Calculated properties

crystal & space group & theory & remark & result \\
\hline
TaV$_{3}$O$_{10}$ & P1, triclinic & r2SCAN+U & - & magnetic moment 0.00 μB/formula unit \\
La8Co3Pd2 & C2/m & r2SCAN & - & magnetic moment 0.00 μB per formula unit \\
GaPdMn$_{2}$N & P4/mmm, tetragonal & PBEsol & not the ground state & total magnetic moment per formula unit 4.16 μB \\
Ni$_{2}$HfZrS$_{6}$ & C2/m, monoclinic & r2SCAN+rVV10 & - & total magnetic moment 0.00 μB/formula unit \\
Ta$_{4}$GaC$_{3}$ & P6$_{3}$/mmc, hexagonal & r2SCAN & - & net magnetic moment per formula unit 0.00 μB \\
MgPtSn$_{2}$ & Cmce, orthorhombic & r2SCAN & - & magnetic moment per formula unit 0.00 μB \\
RbSr2Nb3O10 & P4/mmm & HSE06 & - & magnetic moment 0.00 μB per formula unit \\
CsGdCdSe$_{3}$ & Cmcm, orthorhombic & PBEsol & other calculations of this phase find no net moment & magnetic moment 7.00 μB per formula unit \\
La$_{5}$As$_{2}$O$_{10}$(N$_{3}$) & C2/m, monoclinic & r2SCAN+rVV10 & - & total magnetic moment per formula unit 0.00 μB \\
SbRuFe$_{2}$O$_{6}$ & R3, rhombohedral & LDA & another spin order may be lower & magnetic moment per formula unit 0.86 μB \\
silver orthomolybdate & Fd-3m, cubic & r2SCAN & - & net magnetic moment 0.00 μB per formula unit \\
AuFeMn2O6 & R3 & HSE06 & another spin order may be lower & total magnetic moment 1.0 μB per formula unit \\
La2Y3Si3C & P63/mcm & r2SCAN & - & total magnetic moment 0.00 μB per formula unit \\
HfPd$_{2}$Hg$_{2}$ & P4/nmm, tetragonal & r2SCAN+rVV10 & - & total magnetic moment per formula unit 0.00 μB \\
VSnS$_{4}$ & Cmmm, orthorhombic & r2SCAN & another spin order may be lower & magnetic moment per formula unit 1.07 μB \\
Th3Ge2 & P4/mbm & r2SCAN & - & magnetic moment per formula unit 0.00 μB \\
GaSn$_{2}$Sb & I-42m, tetragonal & r2SCAN+rVV10 & - & net magnetic moment 0.00 μB/formula unit \\
BaAlBO$_{4}$ & R3, rhombohedral & r2SCAN & - & magnetic moment per formula unit 0.00 μB \\
Zr2Mo3Co & R-3m & r2SCAN & - & magnetic moment per formula unit 0.00 μB \\
La2CrO6 & C2/c & r2SCAN & - & magnetic moment 0.00 μB per formula unit \\
SnVTe$_{4}$ & P-6m2, hexagonal & r2SCAN+rVV10 & another spin order may be lower & total spin moment 1.01 μB/formula unit \\
CeCuSi & P63/mmc & HSE06 & - & magnetic moment 1.03 μB/formula unit \\
Ac$_{4}$FeGa$_{3}$O$_{12}$ & R-3c, rhombohedral & r2SCAN+U & - & magnetic moment per formula unit 0.00 μB \\
MnFe4Co2Pd & I4/mmm & r2SCAN & another spin order may be lower & magnetic moment 19.17 μB/formula unit \\
Mo3Mn & Cmmm & r2SCAN & other calculations of this phase find no net moment & net magnetic moment 2.62 μB per formula unit \\
Ti$_{3}$PtZn$_{2}$ & P4mm, tetragonal & r2SCAN & - & total magnetic moment 0.00 μB per formula unit \\
Y$_{2}$AsO & Pmmn, orthorhombic & r2SCAN & - & magnetic moment per formula unit 0.00 μB \\
TlAgSe2 & P-31m & HSEsol & - & magnetic moment per formula unit 0.3 μB \\
K$_{2}$CuPtO$_{4}$ & Cmmm, orthorhombic & r2SCAN & - & net moment per formula unit 0.00 μB \\
vanadium(III) oxyfluoride & R-3, rhombohedral & LDA & another spin order may be lower & net moment 2.00 μB/formula unit \\
Ni2InAlO5 & C2/m & HSE06 & the magnetic order is undecided & total spin moment 0.00 μB per formula unit \\
Fe$_{3}$Ga$_{2}$Te$_{3}$ & P-3m1, trigonal & r2SCAN & the magnetic order is undecided & net magnetic moment 7.34 μB per formula unit \\